DFT results

Ru2RaXe5F22 in Fmmm was studied in r²SCAN, where its net magnetic moment μ equals 0.20 μB per atom. Within LDA, CaMgCo2Si2 in P-3m1 (at 9 GPa) is found to have a net magnetic moment μ of 0.00 μB per atom. MoCoCaSrO6 in P4/n was studied in r²SCAN, where its net magnetic moment μ equals 0.30 μB per atom. Within r2SCAN+U, NaLiMnCl6 in P312 is found to have a net magnetic moment μ of 0.33 μB per atom. Co15Zn8BiS32 in R-3m was studied in r²SCAN, where its net magnetic moment μ equals 0.00 μB per atom. Within r2SCAN+rVV10, C17H15ClCuN2O2 in P-1 is found to have a net magnetic moment μ of 0.00 μB per atom. Within HSE06, Fe5Zr in F-43m is found to have a net magnetic moment μ of 2.04 μB per atom. Y2La4O9 in C2/m was studied in r²SCAN, where its net magnetic moment μ equals 0.00 μB per atom. Within r2SCAN+U, YCu2O4 in C2/c is found to have a net magnetic moment μ of 0.00 μB per atom. Ni2CrMg5O8 in P4/mmm was studied in OFR2, where its net magnetic moment μ equals 0.44 μB per atom. HgCu2K3F9 in P-3m1 was studied in r²SCAN, where its net magnetic moment μ equals 0.13 μB per atom. Ni6AlSi in P4/mmm was studied in r²SCAN, where its net magnetic moment μ equals 0.15 μB per atom. Ag3NiCo4 in R-3m (lattice parameters set to Co4NiCu3 values) was studied in AM05, where its net magnetic moment μ equals 0.81 μB per atom. LaAl4Si3 in P-3 was studied in r²SCAN, where its net magnetic moment μ equals 0.00 μB per atom. LaSr2O3 in P63/mmc was studied in r²SCAN, where its net magnetic moment μ equals 0.00 μB per atom. PbRb6F12 in R-3 was studied in r²SCAN, where its net magnetic moment μ equals 0.11 μB per atom.